First-principles data

YSbSe3 [P21/m, monoclinic], free carriers (electrons) / r2SCAN + spin-orbit coupling (remark: The undoped crystal's own electrons and holes change the coefficient by 10 μV/K or more up to 10¹⁸ per cm³ at 900 K, and the second set's often at heavier doping and lower temperature too. Those values hang on the gap, and on giving electrons and holes the same relaxation time. r2SCAN usually makes a gap too narrow. HSE06 gives these bands a gap of 1.27 eV) / absolute Seebeck coefficient S(T = 900 K) at doping level N = 1e+18 cm⁻³ -565 μV/K / absolute Seebeck coefficient S(T = 900 K) at doping level N = 1e+19 cm⁻³ -406 μV/K / absolute Seebeck coefficient S(T = 900 K) at doping level N = 1e+20 cm⁻³ -211 μV/K / absolute Seebeck coefficient S(T = 900 K) at doping level N = 1e+21 cm⁻³ -63 μV/K
M-Nb2O5, free carriers (electrons) / r2SCAN + spin-orbit coupling / absolute Seebeck coefficient S(T = 900 K) at doping level N = 1e+18 cm⁻³ -553 μV/K / absolute Seebeck coefficient S(T = 900 K) at doping level N = 1e+19 cm⁻³ -356 μV/K / absolute Seebeck coefficient S(T = 900 K) at doping level N = 1e+20 cm⁻³ -166 μV/K / absolute Seebeck coefficient S(T = 900 K) at doping level N = 1e+21 cm⁻³ -31 μV/K